Within r2SCAN, MgZn4Al2 in I4/mmm is found to have an energy above hull of 83 meV/atom, a cohesive energy of 2.10 eV/atom, a states at Fermi level of 0.27 per eV per atom, an unenhanced Sommerfeld coefficient of 4.48 mJ/(mol K²) and a density of 5.04 g/cm³.
hexagonal CuPrSi in P6_3/mmc, no. 194 was studied in r2SCAN, where its energy above hull equals 0.0 meV/atom, its states at Fermi level equals 0.44 per eV per atom, its unenhanced Sommerfeld coefficient equals 3.09 mJ/(mol K²) and its density equals 6.20 g/cm³.
monoclinic Bi3In2Ca in C2/c, no. 15 was studied in r²SCAN+rVV10, where its energy above hull equals 88 meV/atom, its cohesive energy equals 2.80 eV/atom, its states at Fermi level equals 0.44 per eV per atom, its unenhanced Sommerfeld coefficient equals 6.18 mJ/(mol K²), its density equals 8.53 g/cm³ and its formation energy with spin-orbit coupling equals -0.276 eV/atom.
hexagonal AlMg15 in P-6m2, no. 187 was studied in r2SCAN, where its energy above hull equals 11 meV/atom, its cohesive energy equals 1.82 eV/atom, its states at Fermi level equals 0.37 per eV per atom, its unenhanced Sommerfeld coefficient equals 13.9 mJ/(mol K²) and its density equals 1.84 g/cm³.
CaAl in I4/mmm was studied in r2SCAN, where its energy above hull equals 21 meV/atom, its cohesive energy equals 3.11 eV/atom, its states at Fermi level equals 0.52 per eV per atom, its unenhanced Sommerfeld coefficient equals 2.44 mJ/(mol K²) and its density equals 2.16 g/cm³.
Within r2SCAN, hexagonal Sn6Mn6Zr in P6/mmm, no. 191 is found to have an energy above hull of 7 meV/atom, a cohesive energy of 3.57 eV/atom, a states at Fermi level of 0.75 per eV per atom, an unenhanced Sommerfeld coefficient of 22.9 mJ/(mol K²), a density of 7.69 g/cm³ and a formation energy with spin-orbit coupling of -0.140 eV/atom.
Within r2SCAN, La3Pd4Ge2 in C2/m is found to have an energy above hull of 54 meV/atom, a cohesive energy of 4.91 eV/atom, a states at Fermi level of 0.68 per eV per atom, an unenhanced Sommerfeld coefficient of 14.40 mJ/(mol K²) and a density of 7.95 g/cm³.
monoclinic TaCaBa2O6 in C2/m, no. 12 was studied in r2SCAN, where its energy above hull equals 81 meV/atom, its cohesive energy equals 6.18 eV/atom, its states at Fermi level equals 0.57 per eV per atom, its unenhanced Sommerfeld coefficient equals 13.4 mJ/(mol K²), its density equals 6.39 g/cm³ and its formation energy with spin-orbit coupling equals -3.062 eV/atom.
CaRu2Ge2 in Fddd was studied in r2SCAN, where its energy above hull equals 37 meV/atom, its cohesive energy equals 5.01 eV/atom, its states at Fermi level equals 0.20 per eV per atom, its unenhanced Sommerfeld coefficient equals 2.40 mJ/(mol K²) and its density equals 6.61 g/cm³.
Within r2SCAN, La6CoPd3 in P21/c is found to have an energy above hull of 68 meV/atom, a cohesive energy of 4.53 eV/atom, a states at Fermi level of 0.91 per eV per atom, an unenhanced Sommerfeld coefficient of 21.4 mJ/(mol K²) and a density of 6.85 g/cm³.
Within r2SCAN, orthorhombic Y4LaP5 in Immm, no. 71 is found to have an energy above hull of 21 meV/atom, a cohesive energy of 5.57 eV/atom, a states at Fermi level of 0.07 per eV per atom, an unenhanced Sommerfeld coefficient of 1.5 mJ/(mol K²) and a density of 4.50 g/cm³.
orthorhombic Fe2TiHf in Cmcm, no. 63 was studied in r2SCAN, where its energy above hull equals 71 meV/atom, its cohesive energy equals 5.23 eV/atom, its states at Fermi level equals 0.18 per eV per atom, its unenhanced Sommerfeld coefficient equals 1.72 mJ/(mol K²), its density equals 10.03 g/cm³ and its formation energy with spin-orbit coupling equals -0.147 eV/atom.
Within r2SCAN, La15FeGe9 in P63mc is found to have an energy above hull of 92 meV/atom, a cohesive energy of 4.67 eV/atom, a states at Fermi level of 0.66 per eV per atom, an unenhanced Sommerfeld coefficient of 38.8 mJ/(mol K²) and a density of 6.22 g/cm³.
Within r²SCAN+rVV10, orthorhombic Sn3Te2Se in Immm, no. 71 is found to have an energy above hull of 29 meV/atom, a cohesive energy of 3.34 eV/atom, a states at Fermi level of 0.009 per eV per atom, an unenhanced Sommerfeld coefficient of 0.12 mJ/(mol K²), a density of 6.35 g/cm³ and a formation energy with spin-orbit coupling of -0.307 eV/atom.
Within r²SCAN+rVV10, orthorhombic Sn2NpS4 in Cmmm, no. 65 is found to have an energy above hull of 112 meV/atom, a cohesive energy of 4.45 eV/atom, a states at Fermi level of 0.08 per eV per atom, an unenhanced Sommerfeld coefficient of 1.26 mJ/(mol K²), a density of 5.27 g/cm³ and a formation energy with spin-orbit coupling of -0.988 eV/atom.
Within r2SCAN, ScPd15Zn4 in P4/mmm is found to have an energy above hull of 49 meV/atom, a cohesive energy of 4.00 eV/atom, a states at Fermi level of 0.96 per eV per atom, an unenhanced Sommerfeld coefficient of 45.4 mJ/(mol K²) and a density of 10.69 g/cm³.
ScMoC2 in R-3m was studied in r2SCAN, where its energy above hull equals 17 meV/atom, its cohesive energy equals 6.67 eV/atom, its states at Fermi level equals 0.43 per eV per atom, its unenhanced Sommerfeld coefficient equals 4.08 mJ/(mol K²) and its density equals 6.17 g/cm³.
rhombohedral Ga2Ir7La3 in R-3m, no. 166 was studied in r2SCAN, where its energy above hull equals 0.0 meV/atom, its cohesive energy equals 6.38 eV/atom, its states at Fermi level equals 0.59 per eV per atom, its unenhanced Sommerfeld coefficient equals 16.7 mJ/(mol K²), its density equals 14.36 g/cm³ and its formation energy with spin-orbit coupling equals -0.762 eV/atom.
Sr4InAl in P-1 was studied in r2SCAN, where its energy above hull equals 59 meV/atom, its cohesive energy equals 2.45 eV/atom, its states at Fermi level equals 0.42 per eV per atom, its unenhanced Sommerfeld coefficient equals 5.88 mJ/(mol K²) and its density equals 3.27 g/cm³.
Within r2SCAN, orthorhombic CoFeB in Fmmm, no. 69 is found to have an energy above hull of 45 meV/atom, a cohesive energy of 5.41 eV/atom, a states at Fermi level of 0.51 per eV per atom, an unenhanced Sommerfeld coefficient of 3.60 mJ/(mol K²) and a density of 7.87 g/cm³.
orthorhombic Cu6HfSc in Pmm2, no. 25 was studied in r2SCAN, where its energy above hull equals 33 meV/atom, its cohesive energy equals 4.39 eV/atom, its states at Fermi level equals 0.43 per eV per atom, its unenhanced Sommerfeld coefficient equals 8.16 mJ/(mol K²), its density equals 9.05 g/cm³ and its formation energy with spin-orbit coupling equals -0.168 eV/atom.
La2CoSi in P21/m was studied in r2SCAN, where its energy above hull equals 89 meV/atom, its cohesive energy equals 4.71 eV/atom, its states at Fermi level equals 0.81 per eV per atom, its unenhanced Sommerfeld coefficient equals 7.60 mJ/(mol K²) and its density equals 5.99 g/cm³.
orthorhombic Sr3Sb in Pnma, no. 62 was studied in r²SCAN+rVV10, where its energy above hull equals 75 meV/atom, its cohesive energy equals 2.90 eV/atom, its states at Fermi level equals 0.33 per eV per atom, its unenhanced Sommerfeld coefficient equals 3.08 mJ/(mol K²), its density equals 3.73 g/cm³ and its formation energy with spin-orbit coupling equals -0.741 eV/atom.
La2PdAg in Amm2 was studied in r2SCAN, where its energy above hull equals 27 meV/atom, its cohesive energy equals 4.24 eV/atom, its states at Fermi level equals 0.98 per eV per atom, its unenhanced Sommerfeld coefficient equals 9.24 mJ/(mol K²) and its density equals 7.50 g/cm³.
Within r2SCAN, ZnAl3 in Pm-3m is found to have an energy above hull of 41 meV/atom, a cohesive energy of 3.02 eV/atom, a states at Fermi level of 0.35 per eV per atom, an unenhanced Sommerfeld coefficient of 3.28 mJ/(mol K²) and a density of 3.87 g/cm³.
tetragonal FeTa4Ge in P4/mcc, no. 124 was studied in r2SCAN, where its energy above hull equals 44 meV/atom, its cohesive energy equals 6.93 eV/atom, its states at Fermi level equals 0.57 per eV per atom, its unenhanced Sommerfeld coefficient equals 8.04 mJ/(mol K²), its density equals 14.45 g/cm³ and its formation energy with spin-orbit coupling equals -0.216 eV/atom.
Within r2SCAN, HfFe6Ge4Si2 in P6/mmm is found to have an energy above hull of 0.0 meV/atom, a cohesive energy of 4.81 eV/atom, a states at Fermi level of 0.30 per eV per atom, an unenhanced Sommerfeld coefficient of 9.1 mJ/(mol K²), a density of 8.23 g/cm³ and a formation energy with spin-orbit coupling of -0.257 eV/atom.
Within r2SCAN, Sr2Pd3GaGe4 in P-4m2 is found to have an energy above hull of 32 meV/atom, a cohesive energy of 4.07 eV/atom, a states at Fermi level of 0.41 per eV per atom, an unenhanced Sommerfeld coefficient of 9.7 mJ/(mol K²) and a density of 7.11 g/cm³.
Within r²SCAN+rVV10, monoclinic Nb8PtSe20 in C2/m, no. 12 is found to have an energy above hull of 0.0 meV/atom, a cohesive energy of 4.84 eV/atom, a states at Fermi level of 0.24 per eV per atom, an unenhanced Sommerfeld coefficient of 16.5 mJ/(mol K²), a density of 6.38 g/cm³ and a formation energy with spin-orbit coupling of -0.891 eV/atom.
Within r2SCAN, tetragonal Ir2MnCr in P4/mmm, no. 123 is found to have an energy above hull of 0.0 meV/atom, a cohesive energy of 5.61 eV/atom, a states at Fermi level of 0.76 per eV per atom, an unenhanced Sommerfeld coefficient of 7.12 mJ/(mol K²), a density of 15.05 g/cm³ and a formation energy with spin-orbit coupling of -0.372 eV/atom.
monoclinic Mo3V4Ti4 in C2/m, no. 12 was studied in r2SCAN, where its energy above hull equals 44 meV/atom, its cohesive energy equals 4.98 eV/atom, its states at Fermi level equals 1.07 per eV per atom, its unenhanced Sommerfeld coefficient equals 27.6 mJ/(mol K²) and its density equals 6.74 g/cm³.
orthorhombic InLa in Pmma, no. 51 was studied in r2SCAN, where its energy above hull equals 11 meV/atom, its cohesive energy equals 3.81 eV/atom, its states at Fermi level equals 0.36 per eV per atom, its unenhanced Sommerfeld coefficient equals 1.70 mJ/(mol K²) and its density equals 7.00 g/cm³.